Simulation summary

Within r2SCAN, orthorhombic Tb₂MgNi₆Al₈Si (No. 65) is found to have a phonon-limited resistivity at 300 K along the best direction in r2SCAN of 7.29 μΩ cm, a ratio of the highest to the lowest resistivity by direction in r2SCAN of 2.90, a phonon-limited resistivity at 77 K by Ziman's formula in r2SCAN of 1.53 μΩ cm, a rise of the phonon-limited resistivity with temperature at 300 K in r2SCAN of 0.386 % per K, a Drude lifetime of the electrons at 300 K in r2SCAN of 22.5 fs and a plasma energy in r2SCAN of 4.12 eV.
Zr4Zn2O (C2/m) was studied in r2SCAN, where its phonon-limited resistivity at 300 K along the best direction in r2SCAN equals 49.44 μΩ cm.
monoclinic Sc₃Hf₄N₈ (No. 12) was studied in r2SCAN, where its phonon-limited resistivity at 300 K along the best direction in r2SCAN equals 21.00 μΩ cm.
Within r2SCAN, rhombohedral Lu₂Cu₃Zn₈Al₆ (No. 166) is found to have a phonon-limited resistivity at 300 K along the best direction in r2SCAN of 11.42 μΩ cm, a ratio of the highest to the lowest resistivity by direction in r2SCAN of 1.48, a phonon-limited resistivity at 77 K by Ziman's formula in r2SCAN of 2.29 μΩ cm, a rise of the phonon-limited resistivity with temperature at 300 K in r2SCAN of 0.368 % per K, a Drude lifetime of the electrons at 300 K of 21.9 fs and a plasma energy in r2SCAN of 3.92 eV.
orthorhombic Sm₂Pd₄Ga₃ (No. 64) was studied in r2SCAN, where its phonon-limited resistivity at 300 K along the best direction in r2SCAN equals 87.46 μΩ cm.
Within r2SCAN, PbPt4Rh3O8 (R-3m) is found to have a phonon-limited resistivity at 300 K along the best direction in r2SCAN of 45.63 μΩ cm, a ratio of the highest to the lowest resistivity by direction in r2SCAN of 22.55, a phonon-limited resistivity at 77 K by Ziman's formula in r2SCAN of 15.28 μΩ cm, a rise of the phonon-limited resistivity with temperature at 300 K in r2SCAN of 0.350 % per K, a Drude lifetime of the electrons at 300 K of 8.1 fs and a plasma energy in r2SCAN of 3.00 eV.